DFT results

## MgSn4Se5 [C2/m, #12], Bi substitutional on Sn (site 2 of 2), 1 in 12
HSE06 results
density of states within about 0.4 eV of the Fermi level: 0.161 states/eV per atom

## Ba4PbBi2SnO12 [R-3]
r2SCAN results
energy of formation: -2.08 eV per atom

## La3Bi5O8I4Cl4 [Cmm2, #35]
a fit to the RPA's screening (on r2SCAN's bands) results
inverse range of the screening: 1.28 Å⁻¹

## RaGaH5 [P21, #4]
r2SCAN results
nearest neighbours (Ga–H): 1.56 Å
nearest neighbours (H–H): 2.65 Å
nearest neighbours (Ra–H): 2.80 Å